Calculated properties

| Formula | Symmetry | Case | Method | Remark | E_form [eV per atom] | experiment |
|---|---|---|---|---|---|---|
| tetragonal Ca₃Au₂In | P4/mmm | - | r²SCAN | - | -0.73 | - |
| triclinic Bi₁₄CrO₂₄ | P1 | - | HSE06 | - | -1.18 | - |
| triclinic Mo₄(P₄O₁₃)(PO₄)(P₂O₇) | P1̄ | - | r2SCAN+U | - | -2.33 | - |
| hexagonal ordered ScTe₀.₅Se₀.₅ | P6̄m2 | - | SG4 | - | -1.42 | - |
| hexagonal MgO | P6₃/mmc | - | r²SCAN | - | -2.93 | MgO (Fm-3m): formation enthalpy = -601.7 kJ/mol (298 K, coarse-crystalline) |
| rhombohedral Sr₂RhCu | R3m | - | r2SCAN+rVV10 | - | -0.18 | - |
| LaAlTeO6 | P-31c | - | r²SCAN | - | -2.59 | - |
| tetragonal Ti₃RuZn₂ | I4/mmm | I4/mmm-type order, 67% pairs of dissimilar atoms | PBEsol | - | -0.34 | - |
| cubic Hf₃Pt | Pm3̄n | - | HSE06 | - | -0.58 | - |
| orthorhombic MgZn₂Te₃ | Imm2 | - | r2SCAN+rVV10 | - | -0.68 | - |
| rhombohedral Mo₃C₂ | R3̄c | - | r²SCAN | - | -0.07 | Mo3C2 (phase not stated): formation enthalpy = -64 kJ/mol, or -0.133 eV/atom |
| Ba4IrGa | C2/c | - | r²SCAN | - | -0.24 | - |
| orthorhombic Ho₂MgGeO₆ | Pca2₁ | - | HSE06 | - | -2.96 | - |
| monoclinic BaMnCrO₆ | P2₁/m | - | r2SCAN+U | - | -2.17 | - |
| rhombohedral ordered SnS₀.₄Se₀.₄Te₀.₂ | R3m | - | GAM | doubtful: it relaxed to a cell whose proportions differ from the given one's by over 8% | -0.30 | - |
| Sc5Ge3 | P63/mcm | - | optB88-vdW | - | -0.88 | - |